Simulation summary

With r2SCAN+rVV10, we obtain for CsIn4Na3Te8 (Cc) a total magnetic moment per formula unit of 0.00 μB.